GGA-PBEsol run on antiperovskite Sc3InN in Pm-3m, -1.2% uniaxial strain along [110] finished: computed bandgap = 0.00 eV
r2SCAN meta-GGA run on SrPd4Sb2 in P4_2/mnm finished: cell volume per atom = 20.2 Å³ per atom
r²SCAN+rVV10 run on non-crystalline In2O3-Ga2O3-ZnO (30 mol% Ga2O3 and 18.2 mol% ZnO, balance In2O3) (remark: a learned potential made the glass; this method failed its lab check; its conductivities tend to be low) finished: κAF at 600 K = 0.864 W/(m K)
HSE06 hybrid DFT run on Hf2Sn in Cmmm finished: softest optical mode frequency at q = 0 (negative if unstable) = 88.82 cm-1
r2SCAN meta-GGA run on Nb2FeSi2 in Immm finished: resistivity–mean free path product along the worst axis = 22.8 ×10⁻¹⁶ Ω m², transport spin polarization = -20 %
HSE06 hybrid DFT run on SrSnN2 in I-42d finished: cell volume per atom = 17.0 Å³ per atom
r2SCAN meta-GGA run on La3Zr in I4/mmm finished: ωp = 4.00 eV, Fermi velocity vF (rms) = 3.92 ×10⁵ m/s, bulk resistivity × electron mean free path = 12.9 ×10⁻¹⁶ Ω m², minimum plasma energy ħω_p = 3.93 eV, maximum plasma frequency = 4.12 eV, best-axis ρλ = 12.9 ×10⁻¹⁶ Ω m²
r²SCAN shifted to the HSE06 gap run on Na2UTe2O10 in C2/m finished: long-wavelength refractive index = 1.85, ion-clamped dielectric constant = 3.43, refractive index at a wavelength of 589 nm = 1.89, Δn (long-wavelength limit) = 0.073, double refraction for 589 nm light = 0.068, Abbe value = 30
r²SCAN+rVV10 run on MgF2(110) (P4_2/mnm) grown on HfS2(0001) (P-3m1), coincidence cell 2 finished: interface separation energy = 0.235 J/m2, shortest distance across the interface = 2.94 Å, interface dipole potential step ΔV = 0.0668 eV
r²SCAN + spin-orbit coupling run on Ca2ZrSi4O12 in P2_1/m, CB electrons finished: Seebeck coefficient S at T = 900 K and doping concentration 1e+18 cm⁻³ = -792 uV/K, Seebeck coefficient S at T = 900 K and doping concentration 1e+19 cm⁻³ = -594 uV/K, Seebeck coefficient S at T = 900 K and doping concentration 1e+20 cm⁻³ = -396 uV/K, Seebeck coefficient S at T = 900 K and doping concentration 1e+21 cm⁻³ = -203 uV/K
r2SCAN meta-GGA run on Mg3Ir2P2 in Cmcm finished: ΔEf = -0.66 eV atom⁻¹
Meep, on r²SCAN+U with the gap of HSE06 run on Zn3CoFe8O16 in R3m, gap: HSE06, wavelength: 365, period: 100, width: 30, height: 150 finished: WGP ER (λ = 365 nm) = 4.0 dB, WGP transmittance at 365 nm = 88 %